Simulation summary

formula, symmetry, method, one-shot GW bandgap before subtracting the exciton binding energy [eV]
magnesium thioaluminate, "R-3m, No. 166", "G0W0@r2SCAN, before the exciton", 3.91
O4Y2, "C2/m, No. 12", "G0W0@r2SCAN, before the exciton", 6.59
MgO5Sn2, "Cmcm, No. 63", "G0W0@r2SCAN, before the exciton", 4.39